At the r2SCAN level, AgSn4(PO4)6 [P-1] (300 K) shows a median speed of heat-carrying phonons of 2.7 km s⁻¹.

At the r²SCAN+rVV10 level, VSb2Se4 [C2/m] (at 300 K) shows a median heat-carrier speed in the least thermally conductive direction of 0.80 km s⁻¹ and a median lifetime of phonons carrying heat along the worst-conducting direction of 21 ps.